Calculated properties

Calculations on Hf2ZrZn3 [P4/mmm] with r2SCAN yield a theoretical Eg of 0.00 eV.